Computed values

crystal	symmetry	method	energy above the ground-state hull [meV/atom]	E_coh per atom [eV atom⁻¹]	total DOS at the Fermi energy [per eV per atom]	bare electronic specific heat coefficient γ [mJ/(mol K²)]	density [g/cm3]	formation energy per atom including spin-orbit coupling [eV atom⁻¹]
monoclinic Y3Ir7Si4	C2/m, #12	r²SCAN	67	6.81	0.33	11.1	12.61	-1.017